DFT results

Crystal & Symmetry & Method & Result \\
\hline
Ta$_3$NbW$_2$C$_3$ & P3m1 & DFT (r2SCAN) & unit-cell volume (Z = 1) 120.4 Å³ \\
HfSn$_2$SiO$_8$ & Cmm2 & DFT-PBEsol & cell volume V (24 atoms) 265.9 Å³; volume per atom 11.08 Å³ \\